Computed values

Q: What does PBEsol give for HfVGe2 (hafnium vanadium germanide) in Imm2?
A: The Poisson's ratio (Hill average) is 0.404, the longitudinal speed of sound in a polycrystal is 4.296 km/s, the transverse speed of sound in a polycrystal is 1.726 km/s and the elastic Debye temperature is 224.6 K.

Task: estimate the PBEsol result for YAlF6 (yttrium aluminum fluoride) in Fm-3m.
Answer: Poisson's ratio (Hill average) 0.308, longitudinal speed of sound in a polycrystal 7.125 km/s, transverse speed of sound in a polycrystal 3.751 km/s and elastic Debye temperature 499.1 K